Simulation summary

According to r2SCAN+U, trigonal BaRhPuO6 (P-31c) has a largest on-site spin moment (sphere-integrated) of 1.56 Bohr magnetons.
At the optB88-vdW level, hexagonal Mo4InB2P (P-6m2) shows a formation energy from the elements of -0.28 eV atom⁻¹.
According to r2SCAN+U and HSE06, Bi6FeNb3O18 (P1) has a highest longitudinal-optic (LO) polar mode frequency of 875 1/cm.
According to DFT (r2SCAN), HgZn2CdSSe3 (Cm) (-0.75% biaxial strain in the (001) plane) has a softest optical mode frequency at q = 0 (negative if unstable) of 23.36 1/cm.
According to DFT (r2SCAN), hexagonal Fe2B3 (P63/mmc) has a cell volume per atom of 7.7 Å³/atom.
At the DFT (r2SCAN) level, Ca substituting for Sr (14-fold site) in Sr10Si10O (C2/m) (1 in 20) shows a ΔE_sub of -0.46 eV.
According to DFT (r2SCAN), La2YRh4Sb3 (P-4m2) has a La-5d N(E_F) per eV per La atom of 0.76, a La-4f N(E_F) per eV per La atom of 0.090, an Y-4d N(E_F) per eV per Y atom of 0.63, a Rh-4d N(E_F) per eV per Rh atom of 0.51, a Sb-5s N(E_F) per eV per Sb atom of 0.027 and a Sb-5p N(E_F) per eV per Sb atom of 0.38.
According to DFT (r2SCAN), monoclinic Cu2HgGeSe2S2 (C2) has a net magnetic moment μ of 0.00 μ_B/atom.
At the mBEEF level, tetragonal HfCo6Sn (P4/mmm) (remark: doubtful) shows a cell volume per atom of 13.2 Å³/atom.
At the DFT (r2SCAN) level, a (100)-oriented film of CaMgPd (~14 Å thick, outermost Mg replaced by Cd) shows a calculated band gap E_g of 0.00 eV.
According to DFT (r2SCAN), Rh2WO6 (P-31m) has a crystallographic density D_x of 8.60 g/cc, a ΔE vs. competing phases of 55 meV atom⁻¹ and a cohesive energy (E_coh) of 5.46 eV atom⁻¹.
At the DFT (r2SCAN) level, orthorhombic Sc4Bi3Se (Cmmm) (external pressure of 4.5 GPa) shows a lattice parameter a of 8.184 Å, a length of lattice vector b of 11.54 Å, a c lattice constant of 4.074 Å, a crystallographic density D_x of 7.643 g/cc, an avg. NN distance r_NN of 2.848 Å and a shortest bond length from Sc to its first coordination sphere of 2.807 Å.